First-principles data

Q: What does r2SCAN give for the (0001) surface plane of zirconium carbosulfide MAX phase?
A: The surface formation energy is 1.69 J m-2.